Calculated properties

compound	space group	case	theory	remark	result
NaAgZr2N2S2	Pm	-	r2SCANh	-	calculated Eg 2.3 eV
PtZnGe	F-43m, No. 216	-	HSE06	-	calculated Eg 0.0 eV
Cu2CdGeTe3Se	Cm, No. 8	-	r2SCAN+rVV10	-	distance between the nearest copper and selenium atoms 2.40 angstrom; distance between the nearest germanium and selenium atoms 2.43 angstrom; distance between the nearest copper and tellurium atoms 2.55 angstrom; distance between the nearest cadmium and selenium atoms 2.67 angstrom
BaMoO3(100) (Pm-3m)/TiN(100) (Fm-3m)	-	-	r2SCAN+rVV10	-	work of separation (WoS) 1.78 J/m2; shortest interfacial contact distance 2.02 angstrom; contact potential difference Φ(BaMoO3) − Φ(TiN) 0.419 eV
P63/mmc C(0001) on F-43m ZnS(110)	-	-	r2SCAN+rVV10 with HSE06 band edges	this method failed a lab check: a barrier's change between two metals on one substrate	Schottky barrier height for electrons 1.32 eV; Schottky barrier height for holes 2.08 eV
delafossite CuAlO2	R-3m, No. 166	Al interstitial	r2SCAN with HSE06 band edges	further charges may be stable	N_unpaired (q = +3) 0.00; N_unpaired (q = +2) 1; N_unpaired (q = +1) 0.00
YHfPt6	P4/mmm, No. 123	-	r2SCAN	-	bulk modulus B 214 GPa
Pb2TmSbO6	R-3, No. 148	mobile electrons	r2SCAN + SOC	-	Seebeck coefficient α for a doping density of 1e+18/cm³ at 900 K -647 μV K⁻¹; Seebeck coefficient α for a doping density of 1e+19/cm³ at 900 K -450 μV K⁻¹; Seebeck coefficient α for a doping density of 1e+20/cm³ at 900 K -256 μV K⁻¹; Seebeck coefficient α for a doping density of 1e+21/cm³ at 900 K -98 μV K⁻¹
C34H54S2	P-1	-	vdW-DF3-opt1	doubtful: it includes the strain energy of another functional's geometry	formation energy from the elements -0.1 eV per atom
Zn7S5SeTe	R3m	-	r2SCAN	doubtful: it includes the strain energy of another functional's geometry	formation energy from the elements -0.6 eV per atom
NaSr3MoO6	C2/c, No. 15	-	r2SCAN+U	-	mean Mo spin magnetic moment including the spin polarization it induces 1 μB
2H-WS2	P63/mmc, No. 194	-	vdW-DF3-opt2	-	sliding barrier ΔE_slide 2.97 meV/Å^2